PET-MAD-S 1.6 (machine-learned potential) run on AgAuTi6 in Pm-3 finished: incompressibility = 125 GPa
DFT (r2SCAN) run on Co3Mg2MnS8 in R-3m finished: Fermi-level DOS projected onto Co 3d orbitals (per eV per Co atom) = 0.25, Fermi-level DOS projected onto Mn 3d orbitals (per eV per Mn atom) = 0.67, Fermi-level DOS projected onto S 3p orbitals (per eV per S atom) = 0.18
DFT (r2SCAN) run on MgRh2In2 in P4/mbm finished: E_form = -0.47 eV atom⁻¹
DFT (r2SCAN) run on Ir4PdY5 in P4/mmm finished: C11 = 155 GPa, C12 = 118 GPa, C13 = 107 GPa, C33 = 183 GPa, C44 = 51.5 GPa, C66 = 47.3 GPa